Simulation summary

PET-OMAD-S+D3(BJ) (machine-learned potential) run on monoclinic Li5AgCl6 (lithium silver chloride) [C2/m] finished: volume of the conventional unit cell (24 atoms) = 389.5 Å³, volume per atom = 16.23 Å³
PBEsol run on trigonal Ni-Ag-Cu-In compound NiAgCu2In2 [P3m1] finished: volume of the conventional unit cell = 90.36 Å³, number of formula units Z = 1
PET-OMAD-S+D3(BJ) (machine-learned potential) run on H2GaCl5 [P1] finished: volume of the conventional unit cell = 172.9 Å³, number of atoms in the cell = 8
PBE run on cubic AgSb3 (silver antimonide) [Pm-3m] finished: volume of the conventional unit cell = 102.7 Å³, number of atoms in the cell = 4
BEEF-vdW run on rhombohedral Rb4MgP2 (rubidium magnesium phosphide) [R-3m] finished: volume of the conventional unit cell (hexagonal axes) = 901.7 Å³, number of formula units Z = 3
HSE06 run on orthorhombic Ba2MgInZn2Ga4 [C222] finished: volume of the conventional unit cell = 482.0 Å³, number of formula units Z = 2
PBE run on hexagonal La-Pd-Pb compound LaPdPb [P-62m] finished: volume of the conventional unit cell = 229.4 Å³, number of formula units Z = 3, volume per atom = 25.49 Å³
PBEsol run on orthorhombic MoCo3NiSi7 (molybdenum cobalt nickel silicide) [Pmm2] finished: volume of the conventional unit cell = 156.0 Å³, number of atoms in the cell = 12, volume per atom = 13.00 Å³
r2SCAN run on trigonal Co-Ni compound Co2Ni7 [P-31m] finished: volume of the conventional unit cell = 94.86 Å³, number of atoms in the cell = 9
SevenNet-l3i5 (machine-learned potential) run on orthorhombic Ca2PdPtN2 (calcium palladium platinum nitride) [Pmmm] finished: volume of the conventional unit cell = 100.8 Å³, number of formula units Z = 1
r2SCAN+SOC run on V7Pt [Im-3m] finished: volume of the conventional unit cell (Z = 2) = 213.3 Å³, volume per atom = 13.33 Å³
r2SCAN run on tetragonal Er-Mg compound Er2Mg [I4/mmm] finished: volume of the conventional unit cell = 170.2 Å³, number of atoms in the cell = 6
LDA run on rhombohedral ordered InP0.25As0.75 [R3m] finished: volume of the conventional unit cell (hexagonal axes, 24 atoms) = 652.1 Å³
PBE run on HfZrVN3 [P3m1] (remark: doubtful) finished: volume of the conventional unit cell = 65.46 Å³, number of atoms in the cell = 6, volume per atom = 10.91 Å³
MACE-MPA-0 (machine-learned potential) run on tetragonal Zr2Ge2TeO [P4mm] finished: volume of the conventional unit cell = 112.0 Å³, number of atoms in the cell = 6
rev-vdW-DF2 run on TlCl3 [C2/m] finished: volume of the conventional unit cell = 447.7 Å³, number of formula units Z = 4